Calculated properties

r2SCAN with HSE06 band edges gives a C-for-N substitution (C_N) in monoclinic Ge1 N4 Si1 Zn2 (P2_1, no. 4) (Wyckoff position 2a (0.44, 0.87, 0.39)) a no. of unpaired electrons for defect charge +3 of 0.00, a no. of unpaired electrons for defect charge +1 of 0.00, a no. of unpaired electrons for defect charge 0 of 1 and a no. of unpaired electrons for defect charge -1 of 0.00. r2SCAN with HSE06 band edges gives the K vacancy (V_K) in monoclinic F1 Hf1 K1 S2 (P2_1/m, no. 11) (remark: further charges may be stable) a no. of unpaired electrons for defect charge 0 of 1 and a no. of unpaired electrons for defect charge -1 of 0.00. r2SCAN+rVV10 with HSE06 band edges predicts that a F-for-S substitution (F_S) in hexagonal S2 Se4 W3 (P-6m2, no. 187) (remark: The perfect crystal gains by a distortion that a defect or a carrier set off in another calculation, so it is probably unstable at 0 K, and these numbers are for the undistorted form) has a no. of unpaired electrons for defect charge +1 of 0.00 and a no. of unpaired electrons for defect charge 0 of 1. r2SCAN with HSE06 band edges predicts that a Ce-for-Zn substitution (Ce_Zn) in monoclinic S2 Se1 Zn3 (Cc, no. 9) (Wyckoff position 4a (0.02, 0.24, 0.5)) (remark: further charges may be stable) has a no. of unpaired electrons for defect charge +2 of 0.00 and a no. of unpaired electrons for defect charge +1 of 1. r2SCAN with HSE06 band edges predicts that Al on Zn's site in Zn2MoO4(TeO3) (P21) (site 2a at 0.02 0 0.26) has a no. of unpaired electrons for defect charge +1 of 0.00, a no. of unpaired electrons for defect charge 0 of 1 and a no. of unpaired electrons for defect charge -1 of 0.00. r2SCAN with HSE06 band edges predicts that an Al interstitial (Al_i) in monoclinic Al2 As4 Ca3 (C2/c, no. 15) has a no. of unpaired electrons for defect charge +3 of 0.00, a no. of unpaired electrons for defect charge +2 of 1, a no. of unpaired electrons for defect charge +1 of 0.00, a no. of unpaired electrons for defect charge 0 of 1 and a no. of unpaired electrons for defect charge -1 of 0.00. r2SCAN with HSE06 band edges predicts that a Cl-for-O substitution (Cl_O) in triclinic O12 Sc2 Se4 Sr1 (P-1, no. 2) (Wyck. 2i, x/a = 0.15, y/b = 0.65, z/c = 0.9) has a no. of unpaired electrons for defect charge +1 of 0.00, a no. of unpaired electrons for defect charge 0 of 1 and a no. of unpaired electrons for defect charge -1 of 0.00. r2SCAN with HSE06 band edges predicts that Zn on Li's site in Li2MgBr4 (Cmmm) has a no. of unpaired electrons for defect charge +1 of 0.00, a no. of unpaired electrons for defect charge 0 of 1 and a no. of unpaired electrons for defect charge -1 of 0.00.